SrLaAg2Ge2 [P-3m1, #164] by SevenNet-l3i5 (machine-learned potential) → conventional cell volume 151.8 Å³, number of formula units Z 1
TlPS2Se2 [C2, #5] by DFT-r2SCAN → unit cell volume 332.9 Å³, number of formula units Z 2, volume per atom 27.74 Å³
Au2Sn [I4/mmm, #139] by AM05 → volume of the unit cell 115.4 Å³, number of formula units Z 2, volume per atom 19.24 Å³
BiSb3Se6 [Pm, #6] by r2SCAN+D3(BJ) → unit-cell volume 277.4 Å³, number of atoms in the cell 10, volume per atom 27.74 Å³
CdZnAl2Ga2O8 [C2/m, #12] by MACE-MPA-0 (machine-learned potential) → unit cell volume 303.5 Å³, number of formula units Z 2
Ti2MoNi [P4/mmm] by DFT-HSE06 → volume of the conventional unit cell (Z = 1) 58.21 Å³, volume per atom 14.55 Å³
RbCdVSe4 [I-4, #82] by r2SCAN+rVV10 → volume of the conventional unit cell (Z = 2) 410.6 Å³
YZnAsO [R-3m] by r2SCAN+rVV10 → unit cell volume (hexagonal axes) 412.8 Å³, number of formula units Z 6